Simulation summary

Zr$_{61}$Si$_{39}$ glass (at.%) / r²SCAN (remark: a learned potential made the glass; this method failed its lab check) / total thermal conductivity at 300 K: 3.92 W/(m K) / electronic thermal conductivity at 300 K: 3.41 W/(m K) / vibrational thermal conductivity at 300 K: 0.50 W/(m K)